Calculated properties

NaSc₈N₄H₇F₂₀ in Pm; derived from HSE06, and from the study of self-trapping (r2SCAN, with the carrier's self-interaction removed), with any spin-orbit correction; calculated separation of the self-trapped hole level from the CBM (any SOC correction included in the gap) 1.54 eV